Q: What does r2SCAN+rVV10 shifted to the HSE06 gap give for C₂₆H₆F₄N₄S₄ (P1̄)?
A: The long-wavelength index of refraction is 2.65, the electronic contribution to the dielectric constant is 7.04, the static electronic birefringence is 1.222, the birefringence at 589 nm is 1.744, the lowest photon energy with direct absorption coefficient α_dir ≥ 1 μm⁻¹ is 0.72 eV and the calculated offset of the absorption onset above the band gap is 0.02 eV.

Task: estimate the r2SCAN result for Hf2MnRh (P4/mmm).
Answer: modulus of rigidity 86.8 GPa, elastic modulus 225 GPa, Poisson's ratio σ 0.30, crystallographic density Dx 13.1 g/cm³, bulk modulus (K) 186 GPa and A^U 0.22

Q: What does r2SCAN+rVV10 give for C₂H₅LiS (P2₁/c)?
A: The stiffness matrix element C46 is -2.7 GPa.

Q: What does r2SCAN + spin-orbit coupling give for LaMgInTe3 (Cmcm)?
A: The Eg (r2SCAN+SOC) is 1.47 eV.

Task: estimate the r2SCAN result for the lanthanum nickel iridium silicide La₂Ni₃IrSi₄ (P4̄m2).
Answer: bulk modulus K 136 GPa

Q: What does r2SCAN give for the actinium iridium beryllium nitride AcIrBeN (P4/nmm)?
A: The Ac-6d N(EF) per eV per Ac atom is 0.051, the Ac-5f N(EF) per eV per Ac atom is 0.016, the Ir-5d N(EF) per eV per Ir atom is 0.77 and the N-2p N(EF) per eV per N atom is 0.040.

Q: What does r2SCAN with HSE06 band edges give for interstitial S in Be2SeS (I-42d)?
A: The trap level Et − Ev (+1/+2) is 0.40 eV, the trap depth Ec − Et (+1/+2) is 3.29 eV, the trap level Et − Ev (0/+1) is 0.59 eV, the donor ionization energy (0/+1) is 3.10 eV, the trap level Et − Ev (-2/0) is 3.43 eV and the trap depth Ec − Et (-2/0) is 0.26 eV.

Q: What does r2SCAN+rVV10 give for a (120) slab of MgBe₄TeSe₄ (I4̄)?
A: The E_surf is 0.62 J/m².

Q: What does r2SCAN give for hexagonal Mn3Ge (P63/mmc)?
A: The flat-surface solar absorptance is 45 %, the daylight transmittance at a film thickness of 10 nm is 25.2 %, the −Re(ε)/Im(ε) at a wavelength of 555 nm is 0.00 and the optical reflectivity at a wavelength of 555 nm is 49 %.

Task: estimate the r2SCAN+rVV10 result for Ru(0001) [P6₃/mmc]/TiSi₂(001) [Fddd], fit 2.
Answer: work of separation (WoS) 5.51 J/m², minimum interfacial distance 2.46 Å and V_CPD 1.44 eV

Q: What does r2SCAN+U give for the thallium copper fluoride TlCu₄F₇ (Immm)?
A: The calculated band gap is 0.00 eV.

Q: What does r2SCAN give for the gallium titanium oxide Ga₂TiO₅ (P2₁) (remark: signs depend on the cell's orientation)?
A: The piezoelectric strain tensor component d34 is -0.3 pC/N and the piezoelectric strain tensor component d36 is -0.1 pC/N.